Calculated properties

| Crystal | Method | Interface energy [J/m²] |
|---|---|---|
| diamond(001) covered by ReO3 | DFT (r2SCAN) | 1.69 |
| TiRe on AlGaSb2(001) | DFT (r2SCAN) | 0.54 |
| ZrSi2 on Ga2AsP(001) | DFT (r2SCAN) | -0.298 |
| InP(001) covered by TiGa3 | DFT (r2SCAN) | 0.59 |
| BeTe(001) covered by Ti2Ga | DFT (r2SCAN) | 0.84 |
| Ta2Ni on GaP(001) | DFT (r2SCAN) | 0.40 |
| AlAs(001) covered by Y3Au2 | DFT (r2SCAN) | -0.49 |
| GaN(000-1) covered by La | DFT (r2SCAN) | -1.24 |
| PdAs2 on ZnO(0001) | DFT (r2SCAN) | 1.40 |
| InGaAs2(001) covered by TiAl | DFT (r2SCAN) | 0.30 |
| CoSi on InAs(001) | DFT (r2SCAN) | 1.60 |
| AlAs(001) covered by PdCu | DFT (r2SCAN) | -0.06 |